DFT results

SevenNet-l3i5+D3(BJ) (machine-learned potential) gives AlN8Sc7 in I4/mmm, tetragonal (remark: without LO-TO splitting) a maximum zone-center phonon frequency (no LO-TO splitting) of 684 1/cm.
DFT-PBEsol gives B1 ScSe (-1% equibiaxial strain in (001)) (remark: without LO-TO splitting) a maximum zone-center phonon frequency (no LO-TO splitting) of 263 1/cm.
DFT-r2SCAN predicts that PdCu5 in Cmmm (remark: without LO-TO splitting) has a maximum zone-center phonon frequency (no LO-TO splitting) of 247 1/cm.
r2SCAN+U predicts that BaO5V2 in Pmmn, orthorhombic (remark: without LO-TO splitting) has a maximum zone-center phonon frequency (no LO-TO splitting) of 947 1/cm.
r2SCAN+rVV10 gives FrLiPo in P4/nmm, tetragonal (remark: without LO-TO splitting) a maximum zone-center phonon frequency (no LO-TO splitting) of 293 1/cm.
DFT-PBEsol predicts that Br4HgNa2 in Cmmm, orthorhombic (remark: without LO-TO splitting) has a maximum zone-center phonon frequency (no LO-TO splitting) of 197 1/cm.
DFT-PBEsol gives AlCoLiV in F-43m, cubic (+1.2% equibiaxial strain in (001)) (remark: without LO-TO splitting) a maximum zone-center phonon frequency (no LO-TO splitting) of 524 1/cm.
PET-OMAD-S (machine-learned potential) gives BiLuO2S in P3m1, trigonal (remark: without LO-TO splitting) a maximum zone-center phonon frequency (no LO-TO splitting) of 403 1/cm.
DFT-r2SCAN predicts that AgCuS in Cmcm, orthorhombic (remark: without LO-TO splitting) has a maximum zone-center phonon frequency (no LO-TO splitting) of 303 1/cm.
DFT-r2SCAN predicts that Al3GaInN5 in Imm2, orthorhombic (lattice fixed to that of Sc3GaInN5) (remark: without LO-TO splitting) has a maximum zone-center phonon frequency (no LO-TO splitting) of 640 1/cm.
r2SCAN+rVV10 predicts that ZnInAsTe in R3m (remark: without LO-TO splitting) has a maximum zone-center phonon frequency (no LO-TO splitting) of 229 1/cm.
CHGNet 0.3.0 (machine-learned potential) predicts that Fe2O12Te3 in P21/c, monoclinic (remark: not the ground state; without LO-TO splitting) has a maximum zone-center phonon frequency (no LO-TO splitting) of 757 1/cm.
r2SCAN+U gives CrF5Ti in C2/m, monoclinic (remark: has imaginary modes; without LO-TO splitting) a maximum zone-center phonon frequency (no LO-TO splitting) of 598 1/cm.
DFT-r2SCAN gives Pb2CdSnTe4 in P4mm (-2.4% biaxial strain in the (110) plane) (remark: without LO-TO splitting) a maximum zone-center phonon frequency (no LO-TO splitting) of 132 1/cm.
DFT-r2SCAN predicts that Au3Lu3Sb4 in I-43d, cubic (remark: without LO-TO splitting) has a maximum zone-center phonon frequency (no LO-TO splitting) of 181 1/cm.
DFT-r2SCAN predicts that HfMgO6ScY in R3, rhombohedral (-3.6% equibiaxial strain in (0001)) (remark: without LO-TO splitting) has a maximum zone-center phonon frequency (no LO-TO splitting) of 714 1/cm.
PET-OMat-S (machine-learned potential) gives CdMg4O6Zn in P-3m1, trigonal (remark: without LO-TO splitting) a maximum zone-center phonon frequency (no LO-TO splitting) of 618 1/cm.
SevenNet-l3i5 (machine-learned potential) predicts that LiZn2GaSe4 in I-42m (remark: without LO-TO splitting) has a maximum zone-center phonon frequency (no LO-TO splitting) of 344 1/cm.
PET-OMat-S+D3(BJ) (machine-learned potential) predicts that AlGa2Te3 in C2/m, monoclinic (-2.4% [010] uniaxial strain) (remark: without LO-TO splitting) has a maximum zone-center phonon frequency (no LO-TO splitting) of 375 1/cm.
DFT-r2SCAN predicts that ClHg2O in C2/c, monoclinic (remark: without LO-TO splitting) has a maximum zone-center phonon frequency (no LO-TO splitting) of 552 1/cm.
PET-MAD-S 1.6 (machine-learned potential) gives LiHg2BSe4 in I-4 (remark: without LO-TO splitting) a maximum zone-center phonon frequency (no LO-TO splitting) of 546 1/cm.
PET-OMAD-S (machine-learned potential) predicts that CaPb2Te3 in P-3m1, trigonal (remark: without LO-TO splitting) has a maximum zone-center phonon frequency (no LO-TO splitting) of 176 1/cm.
DFT-r2SCAN predicts that LaPd4Zn in Cmmm, orthorhombic (remark: without LO-TO splitting) has a maximum zone-center phonon frequency (no LO-TO splitting) of 249 1/cm.
DFT-PBEsol gives CN4Ta2V3 in P3m1, trigonal (remark: without LO-TO splitting) a maximum zone-center phonon frequency (no LO-TO splitting) of 697 1/cm.